1. cubic Al₃InAs₄ (P4̄3m, No. 215): PBE+D3 unit cell volume (8 atoms) 195.2 Å³
2. rock-salt ScSb (Fm3̄m, No. 225): PBE volume of the unit cell (Z = 4) 204.4 Å³
3. rhombohedral Ca₄N₂HBr (R3̄m, No. 166): PET-OMat-S+D3(BJ) (machine-learned potential) unit cell volume (hexagonal axes, 24 atoms) 423.9 Å³
4. orthorhombic Na₂CdI₄ (Cmmm, No. 65): r2SCAN+D3(BJ)-ATM conventional cell volume 500.2 Å³, number of formula units Z 2
5. rhombohedral HfNbCN (R3m, No. 160): PET-OMat-S (machine-learned potential) conventional cell volume (hexagonal axes, Z = 6) 279.6 Å³
6. triclinic Bi₂O(SeO₄)₂ (P1̄, No. 2): r2SCAN volume of the conventional unit cell 385.6 Å³, number of atoms in the cell 26, volume per atom 14.83 Å³
7. MgCu2SiTe3Se (Cm): r2SCAN+SOC conventional cell volume 420.0 Å³, number of atoms in the cell 16, volume per atom 26.25 Å³
8. AlTlS2 (P63/mmc): PBEsol unit cell volume (8 atoms) 161.3 Å³
9. tetragonal Mn₂NiPtSb₂ (I4̄2d, No. 122): r2SCAN cell volume (Z = 4) 444.5 Å³
10. BiMn2O5 (Pbam): r2SCAN unit cell volume 369.6 Å³, number of formula units Z 4
11. HfTiS2 (Imm2): PET-OMAD-S (machine-learned potential) volume of the conventional unit cell 124.9 Å³, number of formula units Z 2, volume per atom 15.61 Å³
12. trigonal WMoS₄ (P3̄m1, No. 164): PBE+D3(BJ) unit cell volume 208.5 Å³, number of atoms in the cell 12
13. tetragonal Fe₈Al (I4/mmm, No. 139): PET-OMat-S (machine-learned potential) volume of the unit cell (18 atoms) 208.5 Å³, volume per atom 11.58 Å³
14. orthorhombic Rb₂InGaH₄ (Amm2, No. 38): r2SCAN conventional cell volume 350.5 Å³, number of formula units Z 2
15. SrPdCuGe2 (I-4m2): PET-OMAD-S (machine-learned potential) volume of the conventional unit cell 187.3 Å³, number of formula units Z 2, volume per atom 18.73 Å³
16. cubic GeSi₇ (P4̄3m, No. 215): GFN1-xTB (tight binding) unit cell volume 178.4 Å³, number of atoms in the cell 8
17. tetragonal GaSbP₂ (P4̄m2, No. 115): optB88-vdW cell volume V 104.4 Å³, number of atoms in the cell 4
18. orthorhombic ZnTaO₃F (Amm2, No. 38): r2SCAN conventional cell volume 138.4 Å³, number of atoms in the cell 12, volume per atom 11.53 Å³
19. tetragonal KAlTe₂ (I4̄2d, No. 122): r2SCAN cell volume (Z = 4) 581.7 Å³, volume per atom 36.36 Å³
20. Ni3SnO5 (P3): r2SCAN+U+rVV10 volume of the conventional unit cell 277.0 Å³, number of atoms in the cell 27, volume per atom 10.26 Å³
21. orthorhombic NbNi₅Pd₃ (Imm2, No. 44): MACE-MPA-0 (machine-learned potential) conventional cell volume 237.7 Å³, number of formula units Z 2
22. orthorhombic Y₆Ge₄SiTe (Cmcm, No. 63): r2SCAN volume of the conventional unit cell 1136 Å³, number of atoms in the cell 48
23. CsCl-type CaPd: LDA cell volume V 40.03 Å³, number of atoms in the cell 2, volume per atom 20.01 Å³
24. monoclinic InGa₂Al₃As₄Sb₂ (Cm, No. 8): HSE06 unit cell volume (Z = 2) 619.4 Å³, volume per atom 25.81 Å³